DFT results

| crystal | space group | method | remark | result |
|---|---|---|---|---|
| KAg$_3$Zn$_2$ | Cmcm | r2SCAN meta-GGA | - | total magnetic moment 0.00 μB per formula unit |
| Fe$_3$As | P6$_3$/mmc | r2SCAN meta-GGA | - | magnetic moment 8.2 μB per formula unit |
| CaRh$_3$Ge$_2$ | Imma | r2SCAN meta-GGA | - | net magnetic moment 0.00 μB/formula unit |
| Sc$_2$SnTe | P6$_3$/mmc | r2SCAN+rVV10 | - | net moment per formula unit 0.00 μB |
| Rb$_3$Sb$_2$Br$_9$ | P-3m1 | r2SCAN+rVV10 | - | magnetic moment per formula unit 0.00 μB |
| ZrReS4 | P-6m2 | PBE+D3(BJ) | doubtful | total spin moment 0.00 μB per formula unit |
| CuGeSiP$_3$ | Cm | DFT (PBEsol) | - | net magnetic moment per f.u. 0.00 μ_B |
| spinel nickel indium sulfide | - | DFT (PBEsol) | another spin order may be lower | total magnetic moment per formula unit 1.26 μB |